| Crystal | Space group | Case | Method | Remark | Result |
|---|---|---|---|---|---|
| BaO(100) on an InGaP₂(001) [zincblende (100)] substrate, fit 2 | - | - | r2SCAN+rVV10 with HSE06 band edges | - | valence offset (film less substrate) -1.86 eV; conduction offset (film less substrate) -0.412 eV |
| NaPbErCl₆ | P3̄1c, #163 | - | HSE | 4f levels left out | calculated least direct gap 5.17 eV |
| La4Ru2In | P1 | - | r²SCAN | - | mean Bader basin volume (La) 26.9 Å³; mean Bader basin volume (Ru) 30.3 Å³; mean Bader basin volume (In) 36.4 Å³ |
| thiourea phase V (CH₄N₂S) | - | +2.4% uniaxial strain along [001] | r²SCAN | - | calculated smallest direct gap 3.888 eV |